crystal & space group & method & hole mass (in the ab plane) [m_e] & hole mass (along c) [m_e] \\
\hline
La2PbBr2 & R-3m, no. 166 & r2SCAN+rVV10 & 0.93 & 14 \\